DFT results

Ag5SbSe5 [C2/m] was studied in r2SCAN, where its plasma frequency equals 3.14 eV, its rms Fermi velocity equals 4.77 ×10⁵ m/s, its resistivity times mean free path equals 25.1 ×10⁻¹⁶ Ω m², its lowest plasma frequency equals 2.31 eV, its highest plasma frequency equals 3.93 eV and its resistivity times mean free path along best axis equals 16.3 ×10⁻¹⁶ Ω m². tetragonal HfNi4Al3 [No. 123] was studied in r2SCAN, where its plasma frequency equals 5.06 eV, its rms Fermi velocity equals 5.20 ×10⁵ m/s, its resistivity times mean free path equals 10.3 ×10⁻¹⁶ Ω m², its lowest plasma frequency equals 5.04 eV, its highest plasma frequency equals 5.11 eV and its resistivity times mean free path along best axis equals 9.82 ×10⁻¹⁶ Ω m². tetragonal NbPd9Sn2 [No. 123] was studied in r2SCAN, where its plasma frequency equals 2.29 eV, its rms Fermi velocity equals 3.07 ×10⁵ m/s, its resistivity times mean free path equals 31.3 ×10⁻¹⁶ Ω m², its lowest plasma frequency equals 1.78 eV, its highest plasma frequency equals 2.50 eV and its resistivity times mean free path along best axis equals 26.6 ×10⁻¹⁶ Ω m². Within r2SCAN, Y2FeB6 [Pbam] is found to have a plasma frequency of 1.53 eV, a rms Fermi velocity of 2.84 ×10⁵ m/s, a resistivity times mean free path of 64.8 ×10⁻¹⁶ Ω m², a lowest plasma frequency of 1.34 eV, a highest plasma frequency of 1.66 eV and a resistivity times mean free path along best axis of 53.0 ×10⁻¹⁶ Ω m². tetragonal Rh2CuSn [No. 123] was studied in r2SCAN, where its plasma frequency equals 3.68 eV, its rms Fermi velocity equals 3.97 ×10⁵ m/s, its resistivity times mean free path equals 16.4 ×10⁻¹⁶ Ω m², its lowest plasma frequency equals 3.52 eV, its highest plasma frequency equals 3.98 eV and its resistivity times mean free path along best axis equals 15.4 ×10⁻¹⁶ Ω m². Within r2SCAN, Hf3CoPd2Al3 [P-62m] is found to have a plasma frequency of 2.96 eV, a rms Fermi velocity of 2.78 ×10⁵ m/s, a resistivity times mean free path of 19.3 ×10⁻¹⁶ Ω m², a lowest plasma frequency of 1.47 eV, a highest plasma frequency of 4.69 eV and a resistivity times mean free path along best axis of 9.18 ×10⁻¹⁶ Ω m². Ni4IrPd [P4/mmm] was studied in r2SCAN, where its plasma frequency equals 5.75 eV, its rms Fermi velocity equals 3.27 ×10⁵ m/s, its resistivity times mean free path equals 6.23 ×10⁻¹⁶ Ω m², its lowest plasma frequency equals 4.70 eV, its highest plasma frequency equals 6.21 eV and its resistivity times mean free path along best axis equals 5.32 ×10⁻¹⁶ Ω m². Within r2SCAN, orthorhombic SrPd6Pt6 [No. 71] is found to have a plasma frequency of 3.64 eV, a rms Fermi velocity of 2.73 ×10⁵ m/s, a resistivity times mean free path of 11.5 ×10⁻¹⁶ Ω m², a lowest plasma frequency of 3.27 eV, a highest plasma frequency of 4.11 eV and a resistivity times mean free path along best axis of 9.81 ×10⁻¹⁶ Ω m². Within r2SCAN+rVV10, La2RhS [Cmcm] is found to have a plasma frequency of 3.53 eV, a rms Fermi velocity of 4.55 ×10⁵ m/s, a resistivity times mean free path of 19.5 ×10⁻¹⁶ Ω m², a lowest plasma frequency of 1.21 eV, a highest plasma frequency of 4.35 eV and a resistivity times mean free path along best axis of 13.4 ×10⁻¹⁶ Ω m². cubic Sr4As [No. 221] was studied in r2SCAN+rVV10, where its plasma frequency equals 1.51 eV, its rms Fermi velocity equals 2.63 ×10⁵ m/s, its resistivity times mean free path equals 64.2 ×10⁻¹⁶ Ω m² and its spin polarisation of current equals -30 %. monoclinic Au5Al [No. 12] was studied in r2SCAN, where its plasma frequency equals 7.35 eV, its rms Fermi velocity equals 11.5 ×10⁵ m/s, its resistivity times mean free path equals 10.8 ×10⁻¹⁶ Ω m², its lowest plasma frequency equals 6.76 eV, its highest plasma frequency equals 7.87 eV and its resistivity times mean free path along best axis equals 9.56 ×10⁻¹⁶ Ω m². Hf5SnSb2 [I4/mcm] was studied in r2SCAN, where its plasma frequency equals 2.24 eV, its rms Fermi velocity equals 2.73 ×10⁵ m/s, its resistivity times mean free path equals 29.5 ×10⁻¹⁶ Ω m², its lowest plasma frequency equals 1.79 eV, its highest plasma frequency equals 2.94 eV and its resistivity times mean free path along best axis equals 19.9 ×10⁻¹⁶ Ω m². monoclinic Sn6SbSe3S2 [No. 12] was studied in r2SCAN+rVV10, where its plasma frequency equals 3.14 eV, its rms Fermi velocity equals 6.03 ×10⁵ m/s, its resistivity times mean free path equals 32.6 ×10⁻¹⁶ Ω m², its lowest plasma frequency equals 2.62 eV, its highest plasma frequency equals 3.98 eV and its resistivity times mean free path along best axis equals 22.1 ×10⁻¹⁶ Ω m². Nb3GeB [Cmcm] was studied in r2SCAN, where its plasma frequency equals 2.88 eV, its rms Fermi velocity equals 3.95 ×10⁵ m/s, its resistivity times mean free path equals 25.0 ×10⁻¹⁶ Ω m², its lowest plasma frequency equals 2.74 eV, its highest plasma frequency equals 2.98 eV and its resistivity times mean free path along best axis equals 23.8 ×10⁻¹⁶ Ω m². La2TaPt4Ge3 [P-4m2] was studied in r2SCAN, where its plasma frequency equals 3.06 eV, its rms Fermi velocity equals 3.12 ×10⁵ m/s, its resistivity times mean free path equals 18.0 ×10⁻¹⁶ Ω m², its lowest plasma frequency equals 2.37 eV, its highest plasma frequency equals 3.35 eV and its resistivity times mean free path along best axis equals 15.6 ×10⁻¹⁶ Ω m². monoclinic Ca4RuGa [No. 15] was studied in r2SCAN, where its plasma frequency equals 2.51 eV, its rms Fermi velocity equals 4.32 ×10⁵ m/s, its resistivity times mean free path equals 36.7 ×10⁻¹⁶ Ω m², its lowest plasma frequency equals 1.43 eV, its highest plasma frequency equals 3.79 eV and its resistivity times mean free path along best axis equals 17.5 ×10⁻¹⁶ Ω m². orthorhombic HfRh [No. 71] was studied in r2SCAN, where its plasma frequency equals 3.62 eV, its rms Fermi velocity equals 4.62 ×10⁵ m/s, its resistivity times mean free path equals 18.7 ×10⁻¹⁶ Ω m², its lowest plasma frequency equals 2.60 eV, its highest plasma frequency equals 4.08 eV and its resistivity times mean free path along best axis equals 14.3 ×10⁻¹⁶ Ω m². Within r2SCAN+rVV10, Sr6RhBi2 [P-62m] is found to have a plasma frequency of 0.80 eV, a rms Fermi velocity of 1.33 ×10⁵ m/s, a resistivity times mean free path of 128 ×10⁻¹⁶ Ω m², a lowest plasma frequency of 0.51 eV, a highest plasma frequency of 1.19 eV and a resistivity times mean free path along best axis of 72.2 ×10⁻¹⁶ Ω m². monoclinic Y3Ni2Zn4 [No. 12] was studied in r2SCAN, where its plasma frequency equals 4.44 eV, its rms Fermi velocity equals 4.36 ×10⁵ m/s, its resistivity times mean free path equals 11.8 ×10⁻¹⁶ Ω m², its lowest plasma frequency equals 3.88 eV, its highest plasma frequency equals 5.17 eV and its resistivity times mean free path along best axis equals 9.54 ×10⁻¹⁶ Ω m². Within r2SCAN, tetragonal ScInSn2 [No. 123] is found to have a plasma frequency of 5.69 eV, a rms Fermi velocity of 7.50 ×10⁵ m/s, a resistivity times mean free path of 12.2 ×10⁻¹⁶ Ω m², a lowest plasma frequency of 5.54 eV, a highest plasma frequency of 5.77 eV and a resistivity times mean free path along best axis of 12.0 ×10⁻¹⁶ Ω m². Within r2SCAN, tetragonal Ca2IrCu3Sn4 [No. 115] is found to have a plasma frequency of 4.98 eV, a rms Fermi velocity of 6.58 ×10⁵ m/s, a resistivity times mean free path of 14.0 ×10⁻¹⁶ Ω m², a lowest plasma frequency of 2.89 eV, a highest plasma frequency of 5.75 eV and a resistivity times mean free path along best axis of 10.7 ×10⁻¹⁶ Ω m². Sc5Mo2 [I4/mmm] was studied in r2SCAN, where its plasma frequency equals 2.26 eV, its rms Fermi velocity equals 2.69 ×10⁵ m/s, its resistivity times mean free path equals 27.6 ×10⁻¹⁶ Ω m², its lowest plasma frequency equals 0.62 eV, its highest plasma frequency equals 2.73 eV and its resistivity times mean free path along best axis equals 19.0 ×10⁻¹⁶ Ω m². Within r2SCAN+rVV10, monoclinic MnRuSb6 [No. 12] is found to have a plasma frequency of 0.79 eV, a rms Fermi velocity of 4.20 ×10⁵ m/s, a resistivity times mean free path of 366 ×10⁻¹⁶ Ω m², a lowest plasma frequency of 0.76 eV, a highest plasma frequency of 0.83 eV and a resistivity times mean free path along best axis of 326 ×10⁻¹⁶ Ω m². Within r2SCAN, monoclinic Mg2Zn2Al3 [No. 12] is found to have a plasma frequency of 7.53 eV, a rms Fermi velocity of 10.8 ×10⁵ m/s, a resistivity times mean free path of 10.0 ×10⁻¹⁶ Ω m², a lowest plasma frequency of 5.95 eV, a highest plasma frequency of 8.31 eV and a resistivity times mean free path along best axis of 8.47 ×10⁻¹⁶ Ω m².